AlBSF4 (P21) was studied in r²SCAN+rVV10, where its unit cell volume (70 atoms) equals 957.6 Å³ and its volume per atom equals 13.68 Å³.
Within rMS-RPBEl, GaTi2 (P63/mmc) is found to have a unit cell volume of 97.38 Å³ and a number of atoms in the cell of 6.
Within r²SCAN+U, LiFe2SbO6 (Fdd2) is found to have a unit cell volume (80 atoms) of 873.6 Å³ and a volume per atom of 10.92 Å³.
CuGa2PSe2 (I-4m2) was studied in DFT (PBEsol), where its unit cell volume (Z = 2) equals 252.1 Å³ and its volume per atom equals 21.00 Å³.
Within SevenNet-0 (machine-learned potential), Al2CuAg (Cm) is found to have a unit cell volume (Z = 2) of 121.5 Å³.
SnGeSi14 (P-42m) was studied in AM05, where its unit cell volume (16 atoms) equals 338.9 Å³ and its volume per atom equals 21.18 Å³.
Si2CO6 (C2) was studied in DFT (PBEsol), where its unit cell volume equals 185.8 Å³ and its number of formula units Z equals 2.
GePtO4 (Cmmm) was studied in r²SCAN+rVV10, where its unit cell volume equals 120.6 Å³ and its number of formula units Z equals 2.
Within DFT (r2SCAN), lithium zirconium nitride (P-3m1) is found to have a unit cell volume (Z = 1) of 50.55 Å³ and a volume per atom of 10.11 Å³.
Within DFT (PBEsol), Sr2LuInTe4 (P2/m) is found to have a unit cell volume (Z = 1) of 266.4 Å³.
Within DFT (PBEsol), Mg4STe3 (P3m1) is found to have a unit cell volume of 242.9 Å³, a number of atoms in the cell of 8 and a volume per atom of 30.36 Å³.
Within DFT (r2SCAN), GaFeMn6N2 (Fm-3m) is found to have a unit cell volume (Z = 4) of 484.4 Å³.
Within DFT (r2SCAN), La2Rh3Sn5 (Ibam) is found to have a unit cell volume of 910.4 Å³ and a number of atoms in the cell of 40.
Within vdW-DF3-opt2, AlBNP (P3m1) is found to have a unit cell volume (4 atoms) of 46.23 Å³ and a volume per atom of 11.56 Å³.
Sc3GaO6 (R3) was studied in DFT (LDA), where its unit cell volume (hexagonal axes) equals 324.1 Å³ and its number of formula units Z equals 3.
Within PET-OMat-S (machine-learned potential), L12 Ni3Ge is found to have a unit cell volume (4 atoms) of 45.43 Å³ and a volume per atom of 11.36 Å³.
Ga2Mo4Ti (R-3m) was studied in DFT (r2SCAN), where its unit cell volume (hexagonal axes) equals 353.2 Å³ and its number of atoms in the cell equals 21.
Cu3Au-type Cu3Pd was studied in r²SCAN+D4, where its unit cell volume (4 atoms) equals 48.96 Å³ and its volume per atom equals 12.24 Å³.
Within PBE+U, K2V2O5F2 (C2/c) is found to have a unit cell volume of 800.4 Å³ and a number of formula units Z of 4.
Sr3CaBr8 (I4/mmm) was studied in DFT (r2SCAN), where its unit cell volume equals 790.3 Å³, its number of atoms in the cell equals 24 and its volume per atom equals 32.93 Å³.
MoBaTlF6 (P-31c) was studied in r²SCAN+U, where its unit cell volume (18 atoms) equals 324.0 Å³ and its volume per atom equals 18.00 Å³.
Within PBEsol+U, TiBi2CaO6 (R3) is found to have a unit cell volume (hexagonal axes) of 418.7 Å³, a number of formula units Z of 3 and a volume per atom of 13.96 Å³.
CuLaMgP2 (P3m1) was studied in hybrid DFT (HSE06), where its unit cell volume (5 atoms) equals 103.2 Å³.
Hf2B3 (Cmcm) was studied in DFT (r2SCAN), where its unit cell volume equals 221.6 Å³ and its number of formula units Z equals 4.
Ba2ZnN2 (I4/mmm) was studied in PBE+D4, where its unit cell volume equals 222.1 Å³ and its number of formula units Z equals 2.
tungsten pentafluoride (C2/c) was studied in optB88-vdW, where its unit cell volume equals 304.4 Å³ and its number of atoms in the cell equals 24.
Within r²SCAN+D3(BJ)-ATM, VAl3O4Cl4 (Fmm2) is found to have a unit cell volume of 733.2 Å³ and a number of formula units Z of 4.
Within PET-OMat-S+D3(BJ) (machine-learned potential), IGZO (R3m) is found to have a unit cell volume (hexagonal axes, Z = 3) of 251.1 Å³.
Within DFT (r2SCAN), CdPb5SeTe5 (P3m1) is found to have a unit cell volume (Z = 1) of 393.3 Å³ and a volume per atom of 32.78 Å³.
Within PET-OMat-S (machine-learned potential), CuAu-type PtNi is found to have a unit cell volume of 26.63 Å³, a number of atoms in the cell of 2 and a volume per atom of 13.32 Å³.
In4P3As (I-42m) was studied in DFT (PBEsol), where its unit cell volume equals 417.2 Å³ and its number of formula units Z equals 2.
Within DFT (r2SCAN), Cu2MgBa (C2/m) is found to have a unit cell volume of 198.7 Å³, a number of formula units Z of 2 and a volume per atom of 24.83 Å³.